Calculated properties

When Ru5Ir4 (#139) is calculated with PET-MAD-S 1.6 (machine-learned potential), the unit cell volume (18 atoms) is 250.0 Å³.
We ran r²SCAN+U+rVV10 on CsFeCl4 (Ama2) and found that its unit cell volume is 732.2 Å³ and its number of atoms in the cell is 24.
We ran r2SCAN on Li5NdCu2 (#63) and found that its unit cell volume (Z = 4) is 622.4 Å³.
When MgZnO2 (#115) is calculated with WC, the unit cell volume is 48.00 Å³ and the number of atoms in the cell is 4.